First-principles data

[DFT-r2SCAN] Ti₄Nb₂Mo in P1̄: unit-cell volume (7 atoms) = 119.6 Å³
[DFT-HSE06] Li2CdGeO4 in Pmn21: unit-cell volume = 187.2 Å³, number of formula units Z = 2
[DFT-r2SCAN] PrCo₃P₂ in Pmmn: unit-cell volume = 499.0 Å³, number of formula units Z = 6
[r2SCAN+rVV10] C11H5N3O4 in P-1: unit-cell volume (46 atoms) = 494.0 Å³
[DFT-PBEsol] Hf₃ZrNi₄Sn₄ in P4̄3m: unit-cell volume (12 atoms) = 220.7 Å³
[DFT (LDA)] TiGe₃O₈ in P3m1: unit-cell volume = 250.3 Å³, number of formula units Z = 1
[SevenNet-l3i5 (machine-learned potential)] CuZnO₂ in P4̄m2: unit-cell volume = 96.33 Å³, number of atoms in the cell = 8
[DFT-PBEsol] Ti₆ZnSn in Pm3̄: unit-cell volume = 131.7 Å³, number of formula units Z = 1, volume per atom = 16.46 Å³
[rigid-ion Morse (force field)] SrCaTi₂O₆ in Fm3̄m: unit-cell volume = 469.7 Å³, number of atoms in the cell = 40, volume per atom = 11.74 Å³
[r2SCAN+U] MgMnO₂ in I4̄2d: unit-cell volume = 200.2 Å³, number of atoms in the cell = 16, volume per atom = 12.51 Å³
[DFT-r2SCAN] ScPd₆Al₅ in Cmmm: unit-cell volume = 355.2 Å³, number of formula units Z = 2, volume per atom = 14.80 Å³
[PET-OMat-S (machine-learned potential)] La4GeP2Se in Cmmm: unit-cell volume (Z = 2) = 460.0 Å³